DFT results

Within PBEsol+SOC, CaCoPtO$_6$ in P312, No. 149 is found to have a density of states within about 0.2 eV of the Fermi level of 0.560 states/eV per atom, a largest spin moment on one atom of 0.936 μB and a largest orbital moment on one atom, in size of 0.121 μB.

Within r²SCAN, L12 TaCo$_3$ in Pm$\bar{3}$m, No. 221 (+2.25% shear deformation between [001] and [110]) is found to have a density of states within about 0.2 eV of the Fermi level of 0.719 states/eV per atom, a mean Fermi velocity of 2.927 10⁵ m/s, an energy relative to the unstrained cell of 3.520 meV/atom and a shear stress of 4.268 GPa.

Within HSE06, Be$_2$Hf in P6/mmm, No. 191 (under uniaxial strain of +2.25% in the [11$\bar{2}$0] direction, other dimensions fixed) is found to have a density of states within about 0.2 eV of the Fermi level of 0.388 states/eV per atom, a mean Fermi velocity of 6.972 10⁵ m/s, an energy relative to the unstrained cell of 5.556 meV/atom and a uniaxial stress, positive in tension of 5.910 GPa.

Pt in Fm$\bar{3}$m, No. 225 was studied in rSCAN, where its density of states within about 0.2 eV of the Fermi level equals 1.774 states/eV per atom and its mean Fermi velocity equals 4.352 10⁵ m/s.

Within LDA, Hf$_2$Pt$_6$B in Fm$\bar{3}$m, No. 225 is found to have a density of states within about 0.2 eV of the Fermi level of 1.016 states/eV per atom.

ErAu$_4$ in I4/m, No. 87 was studied in BEEF-vdW, where its density of states within about 0.2 eV of the Fermi level equals 1.559 states/eV per atom, its spin polarisation near the Fermi level equals -79.94 % and its largest spin moment on one atom equals 2.537 μB.

Re$_2$IrNi$_3$Ga$_2$ in P$\bar{4}$m2, No. 115 (in the unit cell of Mn$_2$IrNi$_3$Ga$_2$) was studied in r²SCAN, where its density of states within about 0.2 eV of the Fermi level equals 1.006 states/eV per atom.

BaPbRu$_2$O$_6$ in P3m1, No. 156 was studied in TPSS, where its density of states within about 0.2 eV of the Fermi level equals 0.693 states/eV per atom.

Al$_4$AuCu in I422, No. 97 was studied in PBEsol (remark: doubtful), where its density of states within about 0.2 eV of the Fermi level equals 0.362 states/eV per atom.

VMo3 in Fm-3m (on the lattice of NbMo3) was studied in PBEsol+SOC, where its density of states within about 0.2 eV of the Fermi level equals 0.561 states/eV per atom and its mean Fermi velocity equals 5.979 10⁵ m/s.

Within HSE06, TaWGe$_2$Si$_2$ in C2/m, No. 12 (at a pressure of 2.5 GPa) is found to have a density of states within about 0.2 eV of the Fermi level of 0.186 states/eV per atom.

V$_2$C in P$\bar{3}$m1, No. 164 was studied in LDA, where its density of states within about 0.2 eV of the Fermi level equals 0.549 states/eV per atom.

Within HSE06, NiCu3Al in I4mm (at 7.5 GPa) is found to have a density of states within about 0.2 eV of the Fermi level of 0.301 states/eV per atom.

The (010) surface of In4AsSb3 in C2/m (10.4 Å film) was studied in HSE06, where its density of states within about 0.2 eV of the Fermi level equals 0.372 states/eV per atom.

Within SCAN, Y3GaSe2 in Immm (at 6 GPa) is found to have a density of states within about 0.2 eV of the Fermi level of 0.194 states/eV per atom.

MnFePd2Ni4 in Pmm2 was studied in optPBE-vdW, where its density of states within about 0.2 eV of the Fermi level equals 0.746 states/eV per atom, its spin polarisation near the Fermi level equals -42.98 % and its largest spin moment on one atom equals 3.453 μB.